[PBEsol] La4Te3SeS3 [C2, monoclinic]: conventional cell volume = 696.9 Å³, number of formula units Z = 2, volume per atom = 31.68 Å³
[PBEsol] NbW [P3m1, trigonal]: conventional cell volume (6 atoms) = 102.0 Å³
[HSE06] Ca2LaYMg4Si4 [C2/m]: conventional cell volume (Z = 2) = 540.3 Å³, volume per atom = 22.51 Å³
[r2SCAN+rVV10+SOC] KBaSrLa3Ca6 [I4mm, tetragonal]: conventional cell volume (24 atoms) = 1095 Å³
[r2SCAN] Cs5Mo4O13(OH)3 [R3, rhombohedral]: conventional cell volume (hexagonal axes) = 1807 Å³, number of formula units Z = 3
[WC] La2Ni2SnSiN2 [P4mm, tetragonal]: conventional cell volume = 132.0 Å³, number of formula units Z = 1, volume per atom = 16.50 Å³
[r2SCAN+rVV10] PbSnTe2 [Amm2, orthorhombic]: conventional cell volume = 262.5 Å³, number of formula units Z = 2, volume per atom = 32.81 Å³
[SevenNet-l3i5+D3(BJ) (machine-learned potential)] YSbS4 [P2/m, monoclinic]: conventional cell volume (6 atoms) = 135.6 Å³
[rev-vdW-DF2] LaB2C2 [I4/mcm]: conventional cell volume (20 atoms) = 230.3 Å³
[r2SCAN] Ba2ZrGeO6 [P4/mmm, tetragonal]: conventional cell volume = 135.0 Å³, number of atoms in the cell = 10
[r2SCAN] AgCd(NO2)3 [R3, rhombohedral]: conventional cell volume (hexagonal axes, Z = 3) = 650.4 Å³, volume per atom = 19.71 Å³
[PBE] rock-salt RbBr: conventional cell volume (8 atoms) = 345.1 Å³